Computed values

DFT (r2SCAN) run on trigonal VZrAt₆ (P3̄1m) finished: antiferromagnetic-to-paramagnetic transition temperature = 37 K, T_MFA = 127 K, Curie–Weiss temperature = -122 K, total magnon bandwidth W_mag = 23 meV, maximum magnon velocity = 23 km/s, lowest spin-wave speed c_min = 3.7 km/s
DFT (r2SCAN) run on orthorhombic AgGd₂KS₄ (Cmcm) finished: antiferromagnetic-to-paramagnetic transition temperature = 6.1 K, T_MFA = 11 K, Curie–Weiss temperature = -16 K, total magnon bandwidth W_mag = 0.97 meV, maximum magnon velocity = 0.48 km/s, lowest spin-wave speed c_min = 0.13 km/s
r2SCAN+U run on CdV2O4 (I41/a) finished: antiferromagnetic-to-paramagnetic transition temperature = 15 K, T_MFA = 41 K, Curie–Weiss temperature = 26 K, total magnon bandwidth W_mag = 26 meV, maximum magnon velocity = 1.5 km/s [experiment: CdV2O4 (spinel): Néel temperature = 35 K (collinear order); CdV2O4 (spinel, Fd-3m): Curie-Weiss temperature = -400 K]
DFT (r2SCAN) run on Mo2CrSi (Ama2) finished: antiferromagnetic-to-paramagnetic transition temperature = 292 K, T_MFA = 422 K, total magnon bandwidth W_mag = 398 meV, maximum magnon velocity = 77 km/s, lowest spin-wave speed c_min = 40 km/s
DFT (r2SCAN) run on monoclinic Cr₅GaS₈ (Cm) finished: antiferromagnetic-to-paramagnetic transition temperature = 127 K, T_MFA = 238 K, Curie–Weiss temperature = -16 K, total magnon bandwidth W_mag = 60 meV, maximum magnon velocity = 7.0 km/s, lowest spin-wave speed c_min = 5.6 km/s
r2SCAN+rVV10 run on monoclinic IrNaH₂Cl₈ (C2/m) finished: antiferromagnetic-to-paramagnetic transition temperature = 58 K, T_MFA = 140 K, Curie–Weiss temperature = -150 K, total magnon bandwidth W_mag = 37 meV, maximum magnon velocity = 27 km/s
r2SCAN+U run on monoclinic V₃Mg₂Cu₂KO₁₂ (C2/c) finished: antiferromagnetic-to-paramagnetic transition temperature = 2.7 K, T_MFA = 27 K, Curie–Weiss temperature = -27 K, total magnon bandwidth W_mag = 9.1 meV, maximum magnon velocity = 4.0 km/s, lowest spin-wave speed c_min = 0.82 km/s
r2SCAN+U run on triclinic Pb₃FeF₉·H₂O (P1̄) finished: antiferromagnetic-to-paramagnetic transition temperature = 2.1 K, T_MFA = 4.7 K, Curie–Weiss temperature = -5.9 K, total magnon bandwidth W_mag = 0.52 meV